{"compound": "Ti₈La₇Sb₈AsO₄₈", "space_group": "P3, trigonal", "method": "HSE06 hybrid DFT", "total magnetic moment [μB/formula unit]": 0.00}
{"compound": "Cu2Co3O5", "space_group": "R3m", "method": "r²SCAN+U", "total magnetic moment [μB/formula unit]": 0.00}
{"compound": "CdNa₂Ge₂Se₆", "space_group": "Cc, monoclinic", "method": "r²SCAN+rVV10", "total magnetic moment [μB/formula unit]": 0.00}
{"compound": "ZnBeZr", "space_group": "P6₃mc, hexagonal", "method": "r2SCAN meta-GGA", "total magnetic moment [μB/formula unit]": 0.00}
{"compound": "tin thiohypodiphosphate", "space_group": "C2/m, monoclinic", "method": "r²SCAN+rVV10", "total magnetic moment [μB/formula unit]": 0.00}
{"compound": "In₈As₆Te₃", "space_group": "P31m, trigonal", "method": "r²SCAN+rVV10", "total magnetic moment [μB/formula unit]": 0.00}
{"compound": "Bi₂LiNaO₆", "space_group": "R3, rhombohedral", "method": "r2SCAN meta-GGA", "total magnetic moment [μB/formula unit]": 0.00}
{"compound": "Sn₄ZnCs₂", "space_group": "Pmmn, orthorhombic", "method": "DFT (PBE)", "total magnetic moment [μB/formula unit]": 0.00}
{"compound": "AlPtHo", "space_group": "P6̄2m, hexagonal", "method": "r2SCAN meta-GGA", "remark": "4f moments left out", "total magnetic moment [μB/formula unit]": 0.00}
{"compound": "MgNiRhAl5", "space_group": "P31m", "method": "r2SCAN meta-GGA", "total magnetic moment [μB/formula unit]": 0.00}
{"compound": "SrTlSb₃Si₂O₁₃", "space_group": "P3̄1m, trigonal", "method": "rev-vdW-DF2", "total magnetic moment [μB/formula unit]": 0.00}
{"compound": "Ti₂CaBaO₆", "space_group": "Fm3̄m, cubic", "method": "r2SCAN meta-GGA", "total magnetic moment [μB/formula unit]": 0.00}
{"compound": "GaWSi", "space_group": "P6₂22, hexagonal", "method": "r2SCAN meta-GGA", "total magnetic moment [μB/formula unit]": 0.00}
{"compound": "fluorite-type cobalt disilicide", "method": "r2SCAN meta-GGA", "total magnetic moment [μB/formula unit]": 0.00}
{"compound": "Ni₆CrSb", "space_group": "Fm3̄m, cubic", "method": "DFT (PBE)", "total magnetic moment [μB/formula unit]": 2.77}
{"compound": "Y2IrIn8", "space_group": "P4/mmm", "method": "r2SCAN meta-GGA", "total magnetic moment [μB/formula unit]": 0.00}
{"compound": "InKBr₂", "space_group": "Cmcm, orthorhombic", "method": "r²SCAN+rVV10", "total magnetic moment [μB/formula unit]": 0.00}
{"compound": "PdP4S5", "space_group": "Cm", "method": "r²SCAN+rVV10", "total magnetic moment [μB/formula unit]": 0.00}
{"compound": "cobalt(III) oxide", "space_group": "R3̄c, rhombohedral", "method": "r2SCAN meta-GGA", "total magnetic moment [μB/formula unit]": 0.00}
{"compound": "AlZnAsTe", "space_group": "R3m, rhombohedral", "method": "HSE06+D3", "total magnetic moment [μB/formula unit]": 0.00}
{"compound": "K4ScCr2F12", "space_group": "Fdd2", "method": "r²SCANh", "total magnetic moment [μB/formula unit]": 0.00}
{"compound": "Cr₈ScY₇Te₈O₄₈", "space_group": "P1̄, triclinic", "method": "r²SCAN+U", "total magnetic moment [μB/formula unit]": 0.00}
{"compound": "InCu₄Co", "space_group": "F4̄3m, cubic", "method": "r²SCAN+rVV10", "remark": "doubtful: the cells may be in different spin or electronic states, so their differences needn't come from the stated change; another spin order may be lower", "total magnetic moment [μB/formula unit]": 1.73}
{"compound": "Ga₄Zn₃N₆", "space_group": "P6₃mc, hexagonal", "method": "r2SCAN meta-GGA", "total magnetic moment [μB/formula unit]": 0.00}